Calculated properties

r²SCAN+rVV10 with HSE06 band edges predicts that a missing aluminum atom in monoclinic AlSr2GeP in #11 (in the growth limit that most favours this defect) has a formation energy with Fermi level at valence band top (charge +2) of 1.12 eV, a formation energy with Fermi level at valence band top (charge +1) of 0.92 eV, a formation energy with Fermi level at valence band top (charge 0) of 1.58 eV and a formation energy with Fermi level at valence band top (charge -1) of 2.52 eV.